Simulation summary

Compound; Symmetry; Case; Theory; Remark; Result; observed
yttrium gallium arsenide Y10Ga3As3; #189; -; r2SCAN; -; DOS at EF 0.40 per eV per atom; -
4H-SiC; -; complex of magnesium replacing silicon and a vacancy on the silicon sublattice; HSE06; "Mg_Si–v_Si(-4) may not be converged; Mg_Si–v_Si can rearrange into a lower defect; another spin is within 0.1 eV"; net spin moment at charge -4 2 μ_B; -
NiCu2TeO6; #24; -; r2SCAN+U; -; "hull distance 21 meV per atom; mass density 6.24 g/cc; ΔHf (incl. SOC) -1.041 eV/atom"; -
CdBa2SeO6; #225; -; LDA; -; "shear modulus (VRH average) 71.33 GPa; VRH Young's modulus 183.2 GPa; elastic stiffness c11 234.8 GPa; elastic stiffness c12 95.25 GPa; elastic stiffness c44 72.37 GPa; VRH Poisson's ratio 0.285"; -
V-Zn-Al compound V6ZnAl5; #71; -; r2SCAN; -; "main component Vzz of the EFG tensor at Zn -4.75 ×10²¹ V/m²; asymmetry parameter of the electric field gradient at Zn 0.86; Zn quadrupolar coupling constant CQ (absolute value) 14.0 MHz; highest ν_NQR(Zn) 3.79 MHz"; -
BiCrSe3; P21/m; -; HSE06; -; "calculated smallest direct band-gap energy Eg,dir 0.67 eV; calculated energy gap including spin-orbit interaction 0.54 eV"; -
RbNaPbCl6; P312; -; r2SCAN+rVV10; -; "ab-plane effective electron mass 1.8 m_e; electron effective mass along [001] 1.4 m_e"; -
Ba3PuRe2N8; P-3m1; -; r2SCAN shifted to the HSE06 gap; -; "zero-frequency electronic refractive index 2.62; electronic dielectric constant 6.84; n(589 nm) 2.93; double refraction at long wavelengths 0.131; birefringence at a wavelength of 589 nm 0.145; photon energy hν at the 1 per micron onset of direct absorption 2.17 eV"; -
Ti-Pd-Cu compound Ti2Pd3Cu4; #12; -; r2SCAN; -; "3d orbital population per Ti atom (occupied states) 2.8; Ti 3d-band center vs. EF (occupied states) -2.52 eV; 4d orbital population per Pd atom (occupied states) 9.3; Pd 4d-band center vs. EF (occupied states) -3.77 eV; 3d orbital population per Cu atom (occupied states) 9.7; Cu 3d-band center vs. EF (occupied states) -3.16 eV"; -
CsB9H14; #2; electrons; HSE06 + spin-orbit coupling; -; "Seebeck coefficient at 300 K and a carrier concentration of 1e+18 cm⁻³ -666 uV/K; Seebeck coefficient at 300 K and a carrier concentration of 1e+19 cm⁻³ -468 uV/K; Seebeck coefficient at 300 K and a carrier concentration of 1e+20 cm⁻³ -271 uV/K; Seebeck coefficient at 300 K and a carrier concentration of 1e+21 cm⁻³ -93 uV/K"; -
Ca-In compound CaIn5; #65; -; r2SCAN; -; "Ca 3d partial density of states at the Fermi level per eV per Ca atom 0.34; In 5s partial density of states at the Fermi level per eV per In atom 0.090; In 5p partial density of states at the Fermi level per eV per In atom 0.31"; -
Rb3EuSi2O7; P63/mmc; -; r2SCAN; -; "effective density of states at the valence band edge at 300 K 7.3e+20 per cm³; energy separation to the next valence band of the same spin 0.00 eV; energy separation between the spin-up and spin-down valence-band maxima 0.20 eV"; -
Ta-Zn-Ga-Al compound Ta2ZnGa2Al3; #115; -; r2SCAN; -; total magnetic moment per atom 0.00 Bohr magnetons per atom; -
amorphous Sb33Ge32S35; -; -; r2SCAN+rVV10; "a learned potential made the glass; its conductivities tend to be high"; "minimum thermal conductivity at 300 K (Cahill-Pohl model) 0.38 W/m·K; high-temperature minimum thermal conductivity (Cahill model) 0.39 W/m·K; speed of sound (longitudinal) 2.94 km s⁻¹; transverse acoustic velocity 1.66 km s⁻¹"; -
AlGeSe; #166; -; r2SCAN+rVV10; -; calculated bandgap energy 1.08 eV; -
Co-Ni-Pd-Cu compound CoNi2Pd2Cu3; #99; -; PBEsol; -; "density of states N(E) averaged over approximately EF ± 0.2 eV 0.938 states/eV per atom; spin polarisation of the electronic states near the Fermi level -59.76 %; largest single-site spin moment (m_max) 1.883 μ_B"; -
glassy Hf18.7Zr13Ti1.7O66.7; -; -; r2SCAN+rVV10; "a learned potential made the glass; this method failed its lab check; its conductivities tend to be low"; harmonic (Allen-Feldman) thermal conductivity at 600 K 1.05 W/m·K; -
Ba2GeTeSe5; #36; -; r2SCAN+rVV10; -; "5p orbital population per Ba atom (occupied states) 6.0; Ba 5p-band center vs. EF (occupied states) -13.19 eV; 4s orbital population per Ge atom (occupied states) 1.5; Ge 4s-band center vs. EF (occupied states) -8.78 eV; 4p orbital population per Ge atom (occupied states) 2.3; 5s orbital population per Te atom (occupied states) 1.9"; -
yttrium palladium boride Y2Pd6B; #123; -; LDA; -; density of states N(E) averaged over approximately EF ± 0.4 eV 0.374 states/eV per atom; -
TbSb; Fm-3m; -; r2SCAN+rVV10; -; "small-sphere absorption in water over the 400–700 nm range 13 μm²/μm³; small-sphere absorption in water over the 700–1350 nm range 5.3 μm²/μm³"; -
ordered HgS0.2Te0.8; #160; -; PBEsol; -; "density of states N(E) averaged over approximately EF ± 0.2 eV 0.061 states/eV per atom; shear modulus (VRH average) 13.59 GPa; VRH Young's modulus 36.96 GPa; elastic stiffness c11 66.36 GPa; elastic stiffness c12 33.99 GPa; elastic stiffness c13 30.47 GPa"; -
TiZr2Se3Te3; #8; -; r2SCAN+D3(BJ); -; enthalpy of formation -1.22 eV/atom; -
gittinsite (ZrCaSi2O7); -; -; r2SCAN; -; "mass density 3.64 g/cc; energy above the convex hull of competing phases 9 meV per atom; cohesion energy 6.69 eV/atom"; density = 3.62 g/cm³ (gittinsite, calculated from X-ray cell)
Ga7AlAs8; F-43m; electrons; PBEsol on HSE06 bands; -; "drift mobility at 300 K 8700 cm²/(V s); weighted mobility μw at 300 K 170 cm²/(V s); diffusion coefficient D at 300 K 220 cm²/s; momentum scattering time (300 K) 390 fs; acoustic phonon contribution to resistivity (to the nearest 5%) 10; conductivity mass (300 K) 0.079 m_e"; -
Mg4Sn3GeP8; P1; -; PBEsol; -; static dielectric constant κ 11.9; -
rubidium copper sulfide RbCu2S3; #12; -; r2SCANh; -; total magnetic moment per atom 0.00 Bohr magnetons per atom; -
calcium bismuth thallium sulfide Ca2BiTlS5; #36; at 6 GPa; PBE0-1/3; -; calculated direct band gap 2.628 eV; -
Cd2Br3F; #12; -; r2SCAN+rVV10; -; calculated smallest direct band-gap energy Eg,dir 3.40 eV; -
Ba-Cu compound BaCu2; #191; -; PBEsol; -; "elastic stiffness c13 32.01 GPa; elastic stiffness c33 58.82 GPa; elastic stiffness c44 22.81 GPa; VRH Poisson's ratio 0.303; aggregate compressional wave velocity VP 3.428 km s⁻¹; polycrystalline shear wave velocity 1.822 km s⁻¹"; -
monoclinic Ga2O3; -; complex of lithium replacing gallium and lithium replacing gallium; HSE06; the host may rearrange around Li_Ga–Li_Ga(+1); net spin moment at charge +1 1 μ_B; -
Mn-Co-Ga compound MnCo2Ga4; #166; (01-15)-oriented surface; r2SCAN; -; r²SCAN adsorption energy E_ads of molecularly adsorbed H2 -0.53 eV; -
Al2Ir2NiCrZr2; #115; -; r2SCAN; -; "Cr-site μ_spin magnitude (incl. SOC) 3.17 μ_B; Ni-site μ_spin magnitude (incl. SOC) 0.76 μ_B; spin contribution to the total magnetic moment with SOC 2.05 μB per formula unit"; -